Calculated properties

Formula; Symmetry; Functional; Result
Ta2W6NbCo; Amm2; DFT (PBEsol); "unit-cell volume 314.7 Å³; number of atoms in the cell 20"
CuYSn; P63mc; DFT (r2SCAN); unit-cell volume (Z = 2) 129.1 Å³
AgSbSe; Pnma; DFT (PBEsol); "unit-cell volume (Z = 4) 341.6 Å³; volume per atom 28.47 Å³"
CaY2Au2AgIn3; Ima2; PET-MAD-S 1.6 (machine-learned potential); unit-cell volume (Z = 4) 832.2 Å³